r2SCAN+rVV10 gives Cd2TeSe in #115 a unit cell volume (4 atoms) of 125.6 Å³ and a volume per atom of 31.39 Å³.
DFT-HSE06 predicts that TiNbAl6 in P4/mmm has a unit cell volume (Z = 1) of 125.6 Å³.
DFT-PBE predicts that InPN2 in #156 has a unit cell volume of 62.21 Å³ and a number of atoms in the cell of 4.
SCAN gives GeSi7 in P-43m a unit cell volume of 162.8 Å³, a number of atoms in the cell of 8 and a volume per atom of 20.35 Å³.
DFT-r2SCAN predicts that LiDyIn2Cl6 in #146 has a unit cell volume (hexagonal axes, Z = 3) of 816.9 Å³.
DFT-r2SCAN predicts that ZnAl2P2S in #156 has a unit cell volume of 243.2 Å³, a number of formula units Z of 2 and a volume per atom of 20.27 Å³.
r2SCAN+U+rVV10 predicts that K3Ag2MnCl9 in #164 has a unit cell volume (15 atoms) of 376.9 Å³.
DFT-r2SCAN gives Na2ZrSe3 in #12 a unit cell volume (24 atoms) of 575.3 Å³.
DFT-r2SCAN gives Mg3MnSe2Te2 in #160 (remark: not the ground state) a unit cell volume (hexagonal axes) of 708.8 Å³ and a number of formula units Z of 3.
r2SCAN-L predicts that HgF2 in #225 has a unit cell volume of 173.6 Å³, a number of atoms in the cell of 12 and a volume per atom of 14.47 Å³.
HSE06+D3 gives Te2O2SeS in #6 a unit cell volume of 122.3 Å³ and a number of formula units Z of 1.
r2SCAN+SOC gives ZrNbV2Ge2 in #99 a unit cell volume (6 atoms) of 96.26 Å³ and a volume per atom of 16.04 Å³.
rev-vdW-DF2 gives Cr2OSeCl2 in #25 a unit cell volume of 111.4 Å³, a number of atoms in the cell of 6 and a volume per atom of 18.57 Å³.
DFT-r2SCAN gives Ta2Nb3Ti2 in #166 a unit cell volume (hexagonal axes) of 371.5 Å³ and a number of atoms in the cell of 21.
PET-OMAD-S (machine-learned potential) gives HfZrSi4 in #51 a unit cell volume of 193.2 Å³, a number of formula units Z of 2 and a volume per atom of 16.10 Å³.
TPSS gives NiCu2 in Fm-3m a unit cell volume of 158.4 Å³ and a number of formula units Z of 4.
r2SCAN+U predicts that MnInF5 in #71 has a unit cell volume (14 atoms) of 217.1 Å³.
DFT-r2SCAN predicts that Ta4W5 in #139 has a unit cell volume (Z = 2) of 300.7 Å³.
PET-OMat-S+D3(BJ) (machine-learned potential) gives Y2CS in #160 a unit cell volume (hexagonal axes) of 223.4 Å³ and a number of formula units Z of 3.
HSEsol predicts that ErCl3 in C2/m has a unit cell volume (16 atoms) of 513.6 Å³.
DFT-r2SCAN predicts that Zr2CuSb3 in #115 has a unit cell volume of 147.8 Å³ and a number of atoms in the cell of 6.
PBEsol+D3 predicts that Mg2HgSeTe2 in I-4m2 has a unit cell volume (12 atoms) of 371.1 Å³.
r2SCAN+U predicts that K2Mn2(P2O7)F2 in #60 has a unit cell volume (Z = 4) of 830.4 Å³.
MACE-MPA-0 (machine-learned potential) gives PuBi in #225 a unit cell volume of 269.5 Å³ and a number of formula units Z of 4.
DFT-HSE06 gives W10O3N15 in Cm a unit cell volume (Z = 4) of 1146 Å³.
DFT-r2SCAN gives La3Mn3Fe2O12 in #1 a unit cell volume of 230.4 Å³ and a number of formula units Z of 1.
B3LYP predicts that Ir2WO6 in #33 has a unit cell volume (Z = 4) of 402.5 Å³.
PET-OMAD-S (machine-learned potential) gives Hf3ZrH8 in I4/mmm a unit cell volume of 206.3 Å³ and a number of formula units Z of 2.
DFT-r2SCAN predicts that MgVO2 in #12 has a unit cell volume (8 atoms) of 76.53 Å³ and a volume per atom of 9.566 Å³.
DFT-HSE06 predicts that NbRh2Cu in #225 has a unit cell volume of 225.3 Å³ and a number of atoms in the cell of 16.
DFT-PBEsol predicts that Ta6CN2 in #149 has a unit cell volume of 119.3 Å³ and a number of formula units Z of 1.
DFT-r2SCAN gives FeZn6 in Fm-3m a unit cell volume of 406.0 Å³, a number of atoms in the cell of 28 and a volume per atom of 14.50 Å³.